r2SCAN+rVV10 gives Pt3S4O2 (R3, rhombohedral) a unit cell volume (hexagonal axes, 27 atoms) of 432.3 Å³.

HSE06 predicts that tetragonal perovskite potassium metaniobate has a unit cell volume (5 atoms) of 64.79 Å³.

r2SCAN+rVV10 gives CdAs2O6 (C2/m) a cell volume of 238.5 Å³, a number of atoms in the cell of 18 and a volume per atom of 13.25 Å³.

vdW-DF gives MoNbCN (R3m, rhombohedral) a conventional cell volume (hexagonal axes) of 135.6 Å³, a number of formula units Z of 3 and a volume per atom of 11.30 Å³.